First-principles data

MnWO₄ (manganese tungstate) [No. 63]; r2SCAN+U shifted to the HSE06 gap; onset of direct absorption at 1 per μm: 4.72 eV; calculated onset above band gap: 0.10 eV; onset of direct absorption at 10 per μm: 4.77 eV; direct absorption at 589 nm: 0.00 per μm; efficiency of an ideal solar cell 0.5 μm thick by direct absorption: 0.0 %